DFT results

## Sr2CaBN3 (P4/mmm)
HSE06 results
unit cell volume: 115.9 Å³
number of formula units Z: 1

## Ir4ZnB3 (Amm2)
PBE results
volume of the unit cell: 187.2 Å³
number of formula units Z: 2
volume per atom: 11.70 Å³

## HgZn4Te5 (I-4m2)
Stillinger-Weber (force field) results
cell volume: 587.7 Å³
number of formula units Z: 2

## CsGa(SeO4)2 (C2/m)
r²SCAN results
cell volume V: 391.2 Å³
number of atoms in the cell: 24

## Hf5CN4 (R-3m)
MACE-MPA-0 (machine-learned potential) results
unit cell volume (hexagonal axes): 353.8 Å³
number of formula units Z: 3

## VMoS4F (P1)
r2SCAN+rVV10 results
cell volume: 747.2 Å³
number of atoms in the cell: 42

## Mg3ZnS4 (P-6m2)
MACE-MPA-0 (machine-learned potential) results
volume of the conventional unit cell: 168.5 Å³
number of formula units Z: 1
volume per atom: 21.06 Å³

## tetragonal PbTiO3
r²SCAN results
unit-cell volume (5 atoms): 66.22 Å³

## MnCr2O4 (Fd-3m)
PBEsol results
unit-cell volume (Z = 8): 581.5 Å³

## PtCu15Au4 (P4/mmm)
r²SCAN results
cell volume: 258.0 Å³
number of formula units Z: 1

## NaLaSb2 (P63/mmc)
r2SCAN+rVV10 results
unit cell volume (Z = 2): 261.9 Å³

## TaNbWMo3 (Pm)
PBEsol results
remark: doubtful: it relaxed to a cell whose proportions differ from the given one's by over 8%
unit cell volume (6 atoms): 96.18 Å³

## CaF2 (Fm-3m)
rev-vdW-DF2 results
conventional cell volume: 163.8 Å³
number of formula units Z: 4
volume per atom: 13.65 Å³

## cubic Rb2KScF6
MACE-MPA-0 (machine-learned potential) results
volume of the unit cell: 778.9 Å³
number of atoms in the cell: 40

## In (Pm-3m)
PBE results
conventional cell volume: 29.61 Å³
number of atoms in the cell: 1

## Cs2Pb2Cl3Br3 (P4mm)
PBEsol results
unit cell volume (10 atoms): 383.4 Å³